Calculated properties

CaC2 (#139) by PET-OMAD-S (machine-learned potential) → unit cell volume (Z = 2) 92.47 Å³
C7H16F3NO3S (#2) by rVV10 → unit cell volume (Z = 2) 580.9 Å³, volume per atom 9.369 Å³
Sr5Ge5Si2 (#12) by DFT (r2SCAN) → volume of the unit cell 641.8 Å³, number of formula units Z 2, volume per atom 26.74 Å³
Ti2Nb4CN5 (#156) by DFT (r2SCAN) → volume of the unit cell 127.7 Å³, number of formula units Z 1, volume per atom 10.64 Å³
MgCu2SiSe4 (#121) by DFT (r2SCAN) → volume of the conventional unit cell (16 atoms) 350.6 Å³
LiNiCo3O8 (R-3m) by DFT (r2SCAN) → unit cell volume (hexagonal axes, Z = 3) 392.0 Å³, volume per atom 10.05 Å³
Cu5Zn2O8 (#71) by DFT (r2SCAN) → cell volume (Z = 2) 371.1 Å³
Ruddlesden-Popper Ba2SnO4 (I4/mmm) by DFT (r2SCAN) → conventional cell volume (14 atoms) 230.6 Å³
chalcopyrite AgGaTe2 by DFT (r2SCAN) → unit cell volume 491.5 Å³, number of formula units Z 4
rock-salt SnSe (#225) by RPBE → unit cell volume 229.9 Å³, number of formula units Z 4, volume per atom 28.74 Å³
Cs4Hg3Cl10 (#139) by r2SCAN+rVV10 → unit cell volume 1058 Å³, number of formula units Z 2, volume per atom 31.12 Å³
GaAlP2 (R3m) by DFT (PBEsol) → unit-cell volume (hexagonal axes, 12 atoms) 243.6 Å³, volume per atom 20.30 Å³
TlSbTe2 (#166) by DFT (PBE) → unit-cell volume (hexagonal axes) 417.4 Å³, number of atoms in the cell 12
V2Pt3 (#139) by hybrid DFT (HSE06) → cell volume V 140.8 Å³, number of formula units Z 2, volume per atom 14.08 Å³
Ga2Al4P3Sb3 (P3m1) by DFT (PBEsol) → cell volume 293.9 Å³, number of formula units Z 1
FeBr3 (R-3) by rev-vdW-DF2 (remark: not the ground state) → volume of the conventional unit cell (hexagonal axes, 24 atoms) 647.6 Å³, volume per atom 26.98 Å³
CaF2 (#225) by DFT (PBEsol) → conventional cell volume 159.8 Å³, number of atoms in the cell 12
Zn2SiO4 phase III by r2SCAN+rVV10 → unit cell volume 341.3 Å³, number of atoms in the cell 28
ZnMn2Se4 (#227) by CHGNet 0.3.0 (machine-learned potential) → unit cell volume 1225 Å³, number of formula units Z 8
CGe8Si3 (#156) by HSEsol → unit cell volume (Z = 1) 237.1 Å³
K2RuNbO6 (#225) by DFT (r2SCAN) → unit cell volume (Z = 4) 488.0 Å³
Ba2UP2O10 (C2/m) by DFT (r2SCAN) → unit cell volume 470.3 Å³, number of formula units Z 2
SrRu2P2 (Fmmm) by DFT (PBEsol) → cell volume 354.3 Å³, number of atoms in the cell 20
RuGe (Pnma) by DFT (PBEsol) → unit cell volume (8 atoms) 115.9 Å³, volume per atom 14.48 Å³
TiMo3 (#65) by DFT (PBEsol) → conventional cell volume 122.9 Å³, number of atoms in the cell 8
Mg4LaCd (#123) by hybrid DFT (HSE06) → conventional cell volume (6 atoms) 150.8 Å³
Ir4Ge3 (#62) by DFT (r2SCAN) → conventional cell volume 420.3 Å³, number of atoms in the cell 28
TiN (P63/mmc) by DFT (r2SCAN) → conventional cell volume (4 atoms) 44.73 Å³
ScHfAu4 (#12) by DFT (PBEsol) → volume of the unit cell (12 atoms) 214.6 Å³
Zr2Nb2C3 (#12) by hybrid DFT (HSE06) → volume of the unit cell (14 atoms) 190.2 Å³, volume per atom 13.59 Å³
GaSb (#139) by r2SCAN+rVV10 → cell volume V 186.6 Å³, number of formula units Z 4
ZnSc2S4 (#123) by DFT (r2SCAN) → conventional cell volume (7 atoms) 135.7 Å³